Cd4 S7 Se1 Zn4 in P3m1, No. 156 by LDA -> volume of the unit cell 345.7 Å³, number of formula units Z 1
PuCmFe₄ in R3̄m, No. 166 by r²SCAN -> unit cell volume (hexagonal axes) 593.3 Å³, number of atoms in the cell 36
BaPbCo2O6 in P312 by r²SCAN+U -> conventional cell volume 147.5 Å³, number of formula units Z 1
Al1 Bi2 In1 N4 Sc8 in Imm2, No. 44 by PET-OMAD-S (machine-learned potential) -> unit cell volume 535.8 Å³, number of atoms in the cell 32, volume per atom 16.74 Å³
PdSe in P42/mbc by r²SCANh -> unit-cell volume (Z = 24) 956.2 Å³, volume per atom 19.92 Å³
Hf2 N4 Ti1 Zr1 in P4mm, No. 99 by GGA-PBEsol -> unit-cell volume 88.58 Å³, number of formula units Z 1
Zn4SSe3 in P3m1 by PET-OMAD-S (machine-learned potential) -> unit cell volume (8 atoms) 172.6 Å³
Cu1 O12 P4 Zn1 in C2/c, No. 15 by r²SCAN+U -> cell volume V (72 atoms) 843.8 Å³, volume per atom 11.72 Å³